Task: estimate the r2SCAN+rVV10 result for C8H20N4P2S2 (P21/c).
Answer: energy separation ΔE to the next valence band 0.00 eV

Task: estimate the r2SCAN result for Ca2Ir3PtSi4 (P-4m2).
Answer: computed E_gap 0.0 eV

Task: estimate the r2SCAN+rVV10 with HSE06 band edges result for the Cs2PbCl6(100)/orthorhombic BiVO4(010) interface.
Answer: valence band offset of Cs2PbCl6 with respect to BiVO4 0.532 eV and conduction band offset of Cs2PbCl6 with respect to BiVO4 -0.595 eV

Task: estimate the r2SCAN+U result for CaAg2O4 (I4_1/a).
Answer: volumetric mass density 5.99 g/cm3 and E_compound − E_competing phases -82 meV per atom